MnCoPd6 (P4/mmm) / r2SCAN meta-GGA / density: 10.8 g/cm^3
Zn3Sn3Sb6O16 (Pccm) / r2SCAN meta-GGA / density: 5.76 g/cm^3 / E_compound − E_competing phases: 68 meV per atom / atomisation energy per atom: 4.15 eV atom⁻¹